Simulation summary

formula	symmetry	theory	result
tetragonal CsHI2	I4/mcm, no. 140	PBEsol+D3(BJ)	unit-cell volume (16 atoms) 603.4 Å³
tetragonal CaCrGe2Ir	I-4m2, no. 119	r2SCAN	volume of the conventional unit cell 181.0 Å³; number of atoms in the cell 10
orthorhombic Nb2O5Sr	Amm2, no. 38	r2SCAN	unit cell volume (Z = 12) 1305 Å³; volume per atom 13.59 Å³
rhombohedral F6IrSn	R-3, no. 148	r2SCAN	unit cell volume (hexagonal axes, Z = 3) 337.4 Å³
Cu2ZnCl4	I-42m	PBEsol	cell volume V 293.8 Å³; number of atoms in the cell 14
tetragonal CdO4Sc2	I-4, no. 82	PBE	unit-cell volume 244.3 Å³; number of atoms in the cell 14
chalcopyrite lithium gallium telluride	I-42d, no. 122	vdW-DF-cx	volume of the conventional unit cell (Z = 4) 476.5 Å³; volume per atom 29.78 Å³
PbSb2O6-type SrSb2O6	P-31m	PET-OMAD-S (machine-learned potential)	conventional cell volume 131.0 Å³; number of atoms in the cell 9; volume per atom 14.56 Å³
GdPdIn	P-62m	r2SCAN	volume of the unit cell (Z = 3) 199.8 Å³
tetragonal BaCd2Pb2	I4/mmm, no. 139	r2SCAN+rVV10	cell volume (10 atoms) 307.5 Å³
Rb2TlInBr6	Fm-3m	r2SCAN+rVV10	unit-cell volume 1502 Å³; number of formula units Z 4
monoclinic AlCrFeScTe6	P21/m, no. 11	r2SCAN+rVV10	unit-cell volume (20 atoms) 601.2 Å³; volume per atom 30.06 Å³